DFT results

DFT (r2SCAN) predicts that IrPSe in #61 has a unit-cell volume (24 atoms) of 405.4 Å³ and a volume per atom of 16.89 Å³.
DFT (PBEsol) gives Ga5N2PAs2 in #160 a conventional cell volume (hexagonal axes, Z = 3) of 521.1 Å³.
DFT (r2SCAN) gives Fe2Co2Pd3 in #160 a volume of the unit cell (hexagonal axes, 21 atoms) of 278.9 Å³ and a volume per atom of 13.28 Å³.
DFT (r2SCAN) gives HfTa4Mo5 in #123 a cell volume V (Z = 1) of 169.2 Å³ and a volume per atom of 16.92 Å³.
r2SCAN+rVV10 gives caesium lead triiodide in #194 a unit-cell volume of 469.6 Å³ and a number of formula units Z of 2.
DFT (PBEsol) gives ZrGe5Ta2C2 in #139 a volume of the unit cell of 310.4 Å³ and a number of formula units Z of 2.
vdW-DF-cx gives NbSCl in P-3m1 a unit-cell volume of 115.0 Å³ and a number of atoms in the cell of 6.
DFT (r2SCAN) gives Sc2MoMn5B2 in #127 a cell volume V (20 atoms) of 260.0 Å³.
hybrid DFT (HSE06) predicts that KLi2PS4 in #121 has a volume of the conventional unit cell of 344.8 Å³ and a number of formula units Z of 2.
PET-OMAD-S (machine-learned potential) gives hcp Ru in P63/mmc a volume of the unit cell of 26.62 Å³ and a number of atoms in the cell of 2.
DFT (PBE) predicts that Al4PAs2Sb in #121 has a conventional cell volume of 390.4 Å³, a number of formula units Z of 2 and a volume per atom of 24.40 Å³.
PW91 gives MgZn2O3 in P63mc a volume of the unit cell of 146.4 Å³ and a number of formula units Z of 2.
PET-OMat-S (machine-learned potential) predicts that Ir2TlGe2 in #164 has a unit cell volume of 94.09 Å³ and a number of formula units Z of 1.
DFT (PBEsol) gives Sr2Bi2O4BrCl in #6 a unit cell volume of 220.8 Å³ and a number of formula units Z of 1.
DFT (PBE) predicts that Mn2FeSi in #216 has a unit-cell volume (Z = 4) of 174.4 Å³.
hybrid DFT (HSE06) gives Cu2CdGeTe3S in #8 a unit-cell volume (16 atoms) of 423.4 Å³.